[HSE06] MoP [Cmcm]: unit cell volume = 109.3 Å³, number of formula units Z = 4